monoclinic Ba2LaO6Ru (C2/m) | derived from displacements and Berry phases for the dielectric response (r2SCAN) | wavenumber of the lowest infrared-active vibration 97 cm⁻¹